formula; symmetry; theory; remark; result; observed
monoclinic AgRhF4; No. 14; HSE06; -; "theoretical smallest direct gap 2.32 eV; theoretical SOC-corrected band gap 2.27 eV"; -
tetragonal FrAuCl3; No. 139; HSE06; -; "theoretical smallest direct gap 1.13 eV; theoretical SOC-corrected band gap 1.07 eV; theoretical lowest direct bandgap including spin-orbit interaction 1.10 eV"; -
triclinic AgCoO3; No. 2; HSE06; -; "theoretical smallest direct gap 1.09 eV; theoretical SOC-corrected band gap 1.09 eV; theoretical lowest direct bandgap including spin-orbit interaction 1.09 eV"; -
tetragonal Na2SrThF8; No. 119; r2SCAN; -; "theoretical smallest direct gap 7.61 eV; theoretical SOC-corrected band gap 7.61 eV"; -
TlMgCrF6; Ima2; HSE06; -; "theoretical smallest direct gap 5.45 eV; theoretical SOC-corrected band gap 5.41 eV"; -
rhombohedral Ni3PoO6; No. 146; r²SCAN+U; -; "theoretical smallest direct gap 0.59 eV; theoretical SOC-corrected band gap 0.50 eV"; -
monoclinic Bi2Sn3S8; No. 12; HSE06; -; "theoretical smallest direct gap 1.00 eV; theoretical SOC-corrected band gap 0.48 eV; theoretical lowest direct bandgap including spin-orbit interaction 0.87 eV"; -
rhombohedral Pb2Ge3Te5; No. 160; HSE06; -; theoretical smallest direct gap 1.13 eV; -
chopinite Mg3(PO4)2; No. 14; HSE06; -; "theoretical smallest direct gap 7.30 eV; theoretical SOC-corrected band gap 7.30 eV"; -
rhombohedral PaOI2; No. 160; HSE06; -; theoretical smallest direct gap 1.85 eV; -
monoclinic Tl2Ti2O5; No. 12; HSE06; -; theoretical smallest direct gap 3.37 eV; -
monoclinic Ba2YFeO5; No. 14; HSE06; -; theoretical smallest direct gap 4.39 eV; -
tetragonal Hg2SnSiP4; No. 82; HSE06; -; theoretical smallest direct gap 1.17 eV; -
Rb2AuAs; Cmcm; HSE06; -; "theoretical smallest direct gap 1.55 eV; theoretical SOC-corrected band gap 1.48 eV; theoretical lowest direct bandgap including spin-orbit interaction 1.48 eV"; -
orthorhombic Cs2CdSe2; No. 72; HSE06; -; "theoretical smallest direct gap 2.97 eV; theoretical SOC-corrected band gap 2.85 eV"; -
Na2HF; R-3m; HSE06; -; "theoretical smallest direct gap 6.23 eV; theoretical SOC-corrected band gap 4.78 eV"; -
monoclinic Mg3V2O8; No. 12; HSE06; -; theoretical smallest direct gap 4.82 eV; Mg3V2O8 (Cmce): optical gap = 3.85 eV (fundamental absorption boundary, optical absorption)
rhombohedral Y6SeO12; No. 148; HSE06; -; "theoretical smallest direct gap 4.06 eV; theoretical SOC-corrected band gap 3.92 eV"; -
tetragonal LiCoAlF6; No. 102; HSE06; -; theoretical smallest direct gap 5.29 eV; -
tetragonal K7O2IBr2; No. 139; HSE06; -; "theoretical smallest direct gap 2.19 eV; theoretical SOC-corrected band gap 2.17 eV; theoretical lowest direct bandgap including spin-orbit interaction 2.17 eV"; -
triclinic ZnGaAlTe3Se; No. 1; HSE06; -; "theoretical smallest direct gap 2.45 eV; theoretical SOC-corrected band gap 1.90 eV; theoretical lowest direct bandgap including spin-orbit interaction 2.20 eV"; -
PbNdInCl6; P-31c; HSE06; 4f levels left out; theoretical smallest direct gap 4.33 eV; -
rhombohedral KCa12Si4O18(SO4)2F; No. 166; HSE06; -; "theoretical smallest direct gap 6.03 eV; theoretical SOC-corrected band gap 6.01 eV"; -
rhombohedral Na2AgAcCl6; No. 146; HSE06; -; "theoretical smallest direct gap 5.30 eV; theoretical SOC-corrected band gap 5.11 eV; theoretical lowest direct bandgap including spin-orbit interaction 5.26 eV"; -